{"compound": "Cr3BO6", "space_group": "Pnma", "method": "r2SCAN+U", "highest phonon frequency [cm-1]": 1090, "highest longitudinal phonon frequency at gamma [cm-1]": 1088, "mean phonon frequency [cm-1]": 497, "Debye temperature of the mean phonon frequency [K]": 954, "widest phonon gap [cm-1]": 82, "zero point energy [meV/atom]": 92.5}
{"compound": "TlSi3BO8", "space_group": "P-1", "method": "DFT (r2SCAN)", "hole mass (at 13° from the normal to the ac plane) [m_e]": 3.4, "hole mass (at 13° from [1−11]) [m_e]": 4.8}
{"compound": "pyrite-type PtP2", "system": "Pt vacancy", "method": "r2SCAN with HSE06 band edges", "remark": "further charges may be stable", "transition level above valence band (+1/0) [eV]": 0.22, "transition level below conduction band (+1/0) [eV]": 1.46, "transition level above valence band (0/-1) [eV]": 0.56, "transition level below conduction band (0/-1) [eV]": 1.12, "transition level above valence band (-1/-2) [eV]": 0.84, "transition level below conduction band (-1/-2) [eV]": 0.84}
{"compound": "B4 H16 K1 Yb1", "space_group": "C2/c", "method": "DFT (r2SCAN)", "energy above hull [meV/atom]": 31, "cohesive energy [eV/atom]": 3.26, "density [g/cm³]": 1.82, "formation energy with spin-orbit coupling [eV/atom]": -0.315}
{"compound": "B2O3-II", "system": "Al substituting for B", "method": "r2SCAN with HSE06 band edges", "transition level above valence band (0/-4) [eV]": 7.23, "transition level below conduction band (0/-4) [eV]": 3.40}
{"compound": "Sr3WN3", "space_group": "Cmcm", "method": "hybrid DFT (HSE06)", "calculated band gap [eV]": 0.00}
{"compound": "K2LiPuCl6", "space_group": "P21/c", "method": "r2SCAN+U", "quadrupole coupling size (Li) [MHz]": 0.028, "highest NQR line (Li) [MHz]": 0.014}
{"compound": "Ag5 Mg6 Sn1", "space_group": "Immm", "system": "As substituting for Sn, 1/4 substitution", "method": "DFT (r2SCAN)", "remark": "doubtful: the k-mesh, or the interpolation on it, may be too coarse", "lattice constant a [Å]": 4.685, "lattice constant b [Å]": 6.753, "lattice constant c [Å]": 14.16}
{"compound": "Al4CO4", "space_group": "Cmc21", "system": "interstitial O", "method": "hybrid DFT (HSE06)", "transition level above valence band (0/-2) [eV]": 3.49, "transition level below conduction band (0/-2) [eV]": 1.69}
{"compound": "Tl3Ce2BiSe6", "space_group": "C2/m", "method": "hybrid DFT (HSE06)", "calculated least direct gap [eV]": 2.12}
{"compound": "Ir4 Sb3 Sn1 Sr2", "space_group": "P-4m2", "system": "neutral Sr vacancy, 30-atom supercell, referenced to the pure elements", "method": "MACE-MPA-0 (machine-learned potential)", "formation energy [eV]": 3.28}
{"compound": "K3Tl3CaI8", "space_group": "R-3m", "method": "r2SCAN+rVV10", "mean Bader charge (K) [e]": 0.83, "mean Bader charge (Tl) [e]": 0.60, "mean Bader charge (Ca) [e]": 1.53, "mean Bader charge (I) [e]": -0.73}
{"compound": "PbCl2-type BaF2(011) slab", "system": "terminated by F over F and Ba", "method": "DFT (r2SCAN)", "outer atoms move out from slab middle (F) [Å]": -0.34}
{"compound": "MgHfPd3", "space_group": "Cm", "method": "DFT (r2SCAN)", "unscreened plasma energy of free electrons [eV]": 4.46, "least unscreened plasma energy over polarisations [eV]": 4.21, "lowest plasmon [eV]": 9.63, "sunlight absorbed by an opaque piece [%]": 47, "daylight through a 10 nm film [%]": 25, "width of hyperbolic range [eV]": 0.00}
{"compound": "Al1 Ru4 Ta2 Ti1(110) slab", "space_group": "P4/mmm", "system": "4.4-Å-thick slab", "method": "DFT (r2SCAN)", "surface energy [J/m²]": 2.45}
{"compound": "As1 Ba1 Na1", "space_group": "P-62m", "method": "r2SCAN+rVV10", "electron mass (in the ab plane) [m_e]": 0.45, "electron mass (along c) [m_e]": 0.24}